Computed values

Within r2SCAN, Mn3GaC (space group Pm-3m) is found to have a unit cell volume of 62.95 Å³ and a number of atoms in the cell of 5.

Within r²SCAN+rVV10, orthorhombic lanthanum nickel carbide (space group Amm2) is found to have a cell volume V (Z = 2) of 110.2 Å³.

Within PBEsol, monoclinic CaAu2SiSe2Te2 (space group C2) (remark: doubtful: the cell's symmetry or starting geometry may have kept it from a lower structure) is found to have a conventional cell volume (16 atoms) of 412.4 Å³ and a volume per atom of 25.78 Å³.

Within r²SCAN0, rhombohedral Al10ZnO16 (space group R3m) is found to have a conventional cell volume (hexagonal axes) of 737.1 Å³ and a number of formula units Z of 3.

Within PBEsol, triclinic KHBrI (space group P1) (remark: doubtful) is found to have a cell volume V of 148.9 Å³ and a number of formula units Z of 1.

orthorhombic Ag2ZrSi2 (space group Fmmm) was studied in optPBE-vdW, where its volume of the conventional unit cell equals 350.5 Å³, its number of formula units Z equals 4 and its volume per atom equals 17.52 Å³.

tetragonal InPt2Fe (space group P4/mmm) was studied in PBEsol (remark: not the ground state), where its cell volume V (Z = 1) equals 61.14 Å³.

Within r2SCAN, tetragonal GaVRh2 (space group I4/mmm) is found to have a volume of the conventional unit cell of 108.5 Å³, a number of formula units Z of 2 and a volume per atom of 13.56 Å³.

Within PBEsol, orthorhombic In2Mn3Si (space group Cmmm) is found to have a cell volume V (Z = 2) of 180.6 Å³.

Within r2SCAN, orthorhombic Rh2PdHgO6 (space group Cmmm) is found to have a volume of the conventional unit cell of 230.8 Å³ and a number of formula units Z of 2.

trigonal zinc hydroxide (space group P-3m1) was studied in r²SCAN+rVV10, where its cell volume equals 39.50 Å³ and its number of atoms in the cell equals 5.

Within r²SCAN+rVV10, orthorhombic Ag2SrSiS4 (space group I222) is found to have a unit cell volume of 345.0 Å³, a number of atoms in the cell of 16 and a volume per atom of 21.56 Å³.

hexagonal HfNi2Sb (space group P63/mmc) was studied in r2SCAN, where its unit cell volume equals 124.4 Å³ and its number of atoms in the cell equals 8.

Within PBE, rhombohedral PbSn3Si (space group R3m) is found to have a volume of the conventional unit cell (hexagonal axes) of 1033 Å³ and a number of formula units Z of 6.

monoclinic AcCN2I (space group P21/m) was studied in r2SCAN, where its cell volume V (Z = 2) equals 202.2 Å³ and its volume per atom equals 20.22 Å³.

hexagonal FeY (space group P63/mmc) was studied in PET-OMat-S (machine-learned potential), where its unit cell volume equals 81.51 Å³ and its number of formula units Z equals 2.

Within PBEsol, cubic In4CN3 (space group Pm-3m) is found to have a conventional cell volume (8 atoms) of 102.4 Å³.

orthorhombic AlGaTi2 (space group Cmmm) was studied in PET-OMat-S (machine-learned potential), where its volume of the conventional unit cell (8 atoms) equals 127.8 Å³.

Within r²SCAN+D3(BJ), Al2SeS (space group Cm) is found to have a volume of the conventional unit cell (8 atoms) of 193.9 Å³ and a volume per atom of 24.24 Å³.

Within AM05, tetragonal Al4PbBaS8 (space group P422) is found to have a unit-cell volume of 337.8 Å³ and a number of atoms in the cell of 14.

orthorhombic Ga2In3N4As (space group Imm2) was studied in PBEsol, where its volume of the conventional unit cell equals 315.0 Å³ and its number of atoms in the cell equals 20.

Within r²SCANh, monoclinic Zn3Mg2S4O (space group C2) is found to have a conventional cell volume (Z = 2) of 369.8 Å³.

tetragonal PbAu4Ca5 (space group P4/mmm) was studied in PBEsol, where its unit cell volume equals 239.8 Å³ and its number of atoms in the cell equals 10.

ferberite (iron tungstate) was studied in AM05, where its volume of the unit cell (Z = 2) equals 129.5 Å³.